Simulation summary

rubidium lithium vanadium fluoride (Rb$_{3}$Li$_{2}$VF$_{8}$) in P$\bar{3}$m1 / r2SCAN+U shifted to the HSE06 gap / lowest photon energy with direct absorption coefficient α$_{dir}$ ≥ 1 μm⁻¹: 5.79 eV / calculated absorption edge offset above E$_{g}$: 2.14 eV / lowest photon energy with direct absorption coefficient α$_{dir}$ ≥ 10 μm⁻¹: 7.69 eV / direct absorption coefficient at 589 nm: 0.00 per μm / ideal solar conversion efficiency of a 0.5 micron thick PV cell without phonon-assisted absorption: 0.1 %
potassium thallium cobalt chloride (KTlCo$_{2}$Cl$_{6}$) in C2/c / r2SCAN+U+rVV10 / Néel point: 6.4 K / mean-field critical temperature: 42 K / θ$_{CW}$: -43 K
orthorhombic CaCl$_{2}$ in Pnnm / HSE06 / calculated energy band gap: 7.06 eV; vs experimental value: band gap = 10.5 eV (single crystal, XPS and quantum yield)
ordered SrGa$_{1.5}$Al$_{0.5}$ in Cm / HSE06 / V/N: 23.9 A^3/atom
Zn2Sc2O5 in R3m, at 600 K / r²SCAN / median free path ℓ of the phonons that carry heat: 13 nm / median velocity of the phonons responsible for heat conduction: 3.2 km/s / median lifetime of heat-carrying phonons: 4.6 ps
Sr2ZnWO6 in P21/c / r²SCAN / distance between the nearest tungsten and oxygen atoms: 1.92 Å / distance between the nearest zinc and oxygen atoms: 2.09 Å / distance between the nearest strontium and oxygen atoms: 2.54 Å
scandium rhodium gallium germanide (Sc$_{2}$Rh$_{2}$Ga$_{3}$Ge) in Cm / r²SCAN / single-crystal elastic constant C11: 206 GPa / single-crystal elastic constant C12: 90.3 GPa / single-crystal elastic constant C13: 88.1 GPa / single-crystal elastic constant C22: 212 GPa / single-crystal elastic constant C23: 122 GPa / single-crystal elastic constant C33: 160 GPa
Pb$_{3}$GeSn$_{2}$ in P3m1 / r²SCAN / V/N: 36.3 A^3/atom
Pt6CuGa in P4/mmm / r²SCAN / interband imaginary permittivity ε″ at 0.5 eV: 77 / interband imaginary permittivity ε″ at 0.75 eV: 49 / interband imaginary permittivity ε″ at 1 eV: 46 / interband imaginary permittivity ε″ at 1.25 eV: 32 / interband imaginary permittivity ε″ at 1.5 eV: 27 / interband imaginary permittivity ε″ at 2 eV: 26
I-42d MgGeAs2(110) on I-42d ZnGeAs2(110) / r2SCAN+rVV10 / work of separation per unit area: 1.62 J m⁻² / minimum distance across the interface d$_{min}$: 2.42 Å / interface dipole (ID): -0.274 eV
scandium rhodium palladium boride (ScRh$_{2}$PdB) in P4/mmm / r²SCAN / shear modulus μ: 88.2 GPa / Young's modulus: 231 GPa / Poisson's ratio (μ): 0.31 / calculated density: 8.76 g/cm³ / bulk modulus of elasticity: 200 GPa / universal anisotropy index (5G_V/G$_{R}$ + K$_{V}$/K$_{R}$ − 6): 0.65
LaZnSn2Si in I4mm / PBEsol / D(E) averaged from about 0.2 eV below to about 0.2 eV above E$_{F}$: 0.372 states/eV per atom / second-order elastic constant C$_{11}$: 105.5 GPa / second-order elastic constant C$_{12}$: 51.06 GPa / second-order elastic constant C$_{13}$: 44.46 GPa / second-order elastic constant C$_{33}$: 120.9 GPa / second-order elastic constant C$_{44}$: 16.50 GPa